DFT results

r2SCAN meta-GGA gives ordered BeGe0.5Si0.5As2 (No. 82) (at T = 300 K) a cubic anharmonic force as a percentage of the harmonic force at classical thermal displacements of 15, a four-phonon share of heat-carrying phonon scattering in per cent of 6 and a coherences' conductivity κC as a percentage of total lattice thermal conductivity of 0.00.

r2SCAN meta-GGA gives the iron antimonide FeSb4 (No. 20) a mean Bader charge on iron atoms of -0.01 e and a mean Bader charge on antimony atoms of 0.00 e.

r2SCAN+rVV10 predicts that the cesium aluminum arsenide Cs3AlAs2 (No. 14) has a hull distance of 3 meV atom⁻¹, a cohesive energy (E_coh) of 2.72 eV per atom and a ρ of 4.02 g/cm3.

r2SCAN meta-GGA predicts that NiZnAl4 (I41/amd) has a modulus of rigidity of 55 GPa and a Young's modulus (Y) of 139 GPa.

r2SCAN meta-GGA predicts that the Ba-Ni-Zn compound BaNiZn2 (No. 63) has an imaginary part of the interband dielectric function at 3 eV of 8.1 and an imaginary part of the interband dielectric function at 5 eV of 4.5.

r2SCAN+U gives MgNiPdO4 (Imma) a second-order elastic constant C44 of 79.0 GPa, a second-order elastic constant C55 of 70.5 GPa and a second-order elastic constant C66 of 35.0 GPa.

r2SCAN meta-GGA predicts that the Ba-Ca-Al compound BaCa2Al (No. 99) has a lightness (L*) of 81, an a* value of 2, a b* value of 14 and a chroma (C*ab) of 14.

r2SCAN meta-GGA gives the scandium manganese phosphide ScMn4P2 (No. 136) an optical reflectivity R at 450 nm of 48 %, an optical reflectivity R at 550 nm of 51 %, an optical reflectivity R at 633 nm of 51 % and an optical reflectivity R at 650 nm of 51 %.

HSE06 + SOC predicts that ZrNiGe (Pnma) has an intrinsic carrier conc. (T = 300 K) of 1.5e+20 cm^-3, an intrinsic carrier conc. (T = 600 K) of 2.2e+20 cm^-3 and an intrinsic carrier conc. (T = 900 K) of 3.8e+20 cm^-3.

r2SCAN + SOC gives Mg(BF4)2 (C2/m) a hole-band spin splitting of 0.00 meV, a linear spin-splitting coefficient for holes of 0.00 eV Å, a CB spin splitting of 0.00 meV and a conduction-band spin-splitting coefficient α of 0.00 eV Å.

DFT (PBEsol) predicts that In2Ge2O7 (No. 12) (using the Y2Ge2O7 cell parameters) has a low-frequency dielectric constant of 17.

HLE17 gives the potassium palladium oxide K2PdO2 (No. 36) a calculated band-gap energy of 1.8 eV.

r2SCAN meta-GGA predicts that the magnesium molybdenum oxide Mg3MoO6 (No. 146) (remark: signs depend on the cell's orientation) has a Pockels coefficient r33 of 6.38 pm/V, a Pockels coefficient r13 of 3.64 pm/V, a Pockels coefficient r51 of 2.76 pm/V, a Pockels coefficient r41 of -0.79 pm/V, a Pockels coefficient r22 of -0.57 pm/V and a Pockels coefficient r11 of -0.28 pm/V.

r2SCAN+rVV10 predicts that Ba2GaSbAs (P21/m) has an absorption cross section per unit volume of a small sphere in water from 400 to 700 nm of 11 μm²/μm³ and an absorption cross section per unit volume of a small sphere in water from 700 to 1350 nm of 7.1 μm²/μm³.

optB88-vdW predicts that MgCN2 (No. 12) has a calculated band-gap energy of 3.8 eV.

r2SCAN+rVV10 gives the barium scandium oxide Ba2Sc2O5 (No. 55) a volume of 15 Å3/atom.

r2SCAN meta-GGA gives the lithium samarium holmium sulfide Li3SmHo2S6 (No. 12) an electron effective mass mn* (density of states) of 1.2 mₑ, a NC (300 K) of 3.2e+19 cm^-3, an energy of the next conduction band above the lowest one of 0.61 eV, a mh* of 0.96 mₑ, a density-of-states mass md* for holes of 2.7 mₑ and a hole effective density of states (Nv) at room temperature of 1.1e+20 cm^-3.

r2SCAN+rVV10 shifted to the HSE06 gap predicts that InCrSe3 (Cmc21) has a RI (long-wavelength limit) of 3.06, a high-frequency relative permittivity of 9.36, a refractive index n (λ = 589 nm) of 4.02, a long-wavelength Δn of 0.292, a birefringence at a wavelength of 589 nm of 0.296 and a direct absorption edge (α = 1 μm⁻¹) of 1.66 eV.

r2SCAN+U predicts that FeV(P2O7)2 (No. 1) has a P–O nearest-neighbor distance of 1.48 angstrom, a V–O nearest-neighbor distance of 1.82 angstrom and a Fe–O nearest-neighbor distance of 1.98 angstrom.

DFT (PBEsol) gives the (110) surface of MgZrPdCu (F-43m) (9.1 Å film) a density of states N(E) averaged over approximately EF ± 0.2 eV of 0.779 states/eV per atom.

r2SCAN+U gives the lithium manganese oxide LiMn4O8 (No. 19) an rms displacement of Li along the a axis at 298 K of 0.101 angstrom, an rms displacement of Li along the b axis at 298 K of 0.100 angstrom, an rms displacement of Li along c at 298 K of 0.102 angstrom, an rms displacement of Mn along the a axis at 298 K of 0.061 angstrom, an rms displacement of Mn along the b axis at 298 K of 0.061 angstrom and an rms displacement of Mn along c at 298 K of 0.062 angstrom.

r2SCAN+D3(BJ) predicts that AsN (Cm) has a volume of 23 Å3/atom.

r2SCAN meta-GGA gives the Re-Pt compound Re3Pt5 (No. 65) a ρ of 21.33 g/cm3, an average distance from each atom to its closest neighbor of 2.715 angstrom, a lattice parameter a of 7.749 angstrom, a b of 8.019 angstrom, a unit-cell edge length c of 3.844 angstrom and a Re-site bond length averaged over the 12 nearest neighbours of 2.756 angstrom.

r2SCAN meta-GGA gives NbP4O12 (No. 15) a specific heat cv at 298 K of 0.642 J/(g K).

rVV10 gives an isolated sheet of Co2AsTe2 (No. 194) (3-layer) an energy of cleavage of 0.6 J/m^2.

DFT (PBEsol) gives BeOsSi (I4mm) a min. optical phonon freq. at Γ (imag. as negative) of 285.1 cm⁻¹, an ε∞ (isotropic average) of 15.82 and a long-wavelength index of refraction (isotropic average) of 3.977.

HSE06 hybrid DFT predicts that the Ag 3d5/2 XPS peak of Ag2ZnSiO4 (No. 7) has a core-electron binding energy (CEBE) measured from the VB top of 364.01 eV.

r2SCAN with HSE06 band edges gives largely disordered Pb on amorphous Al2O3 with 7 O/nm² between them (remark: a learned potential made the glass; doubtful) a ΦBp of 3.259 eV.

r2SCAN meta-GGA gives the lanthanum nickel gallium sulfide La3NiGaS7 (No. 173) an rms displacement of La along c at 298 K of 0.103 angstrom, a root mean square atomic displacement (La, ⊥ c, 298 K) of 0.090 angstrom, an rms displacement of Ni along c at 298 K of 0.102 angstrom, a root mean square atomic displacement (Ni, ⊥ c, 298 K) of 0.096 angstrom, an rms displacement of Ga along c at 298 K of 0.082 angstrom and a root mean square atomic displacement (Ga, ⊥ c, 298 K) of 0.099 angstrom.

r2SCAN+rVV10 gives an amorphous solid of 63.3% In2O3, 13.0% SnO2, 23.7% ZnO by moles (remark: a learned potential made the glass) a high-frequency dielectric constant of 4.57 and an εs of 17.1.

r2SCAN+rVV10 gives rock-salt KBr (No. 225) a hull distance of 0.0 meV atom⁻¹, a cohesive energy (E_coh) of 3.18 eV per atom and a ρ of 2.83 g/cm3. In experiments on it, the cohesive energy is 2.94 eV per atom (NaCl structure) and the density is 2.75 g/cm³ (cubic, specific gravity).

r2SCAN meta-GGA gives the calcium copper telluride Ca2Cu2Te3 (No. 12) an energy relative to the most stable decomposition products of 27 meV atom⁻¹ and a cohesive energy (E_coh) of 3.79 eV per atom.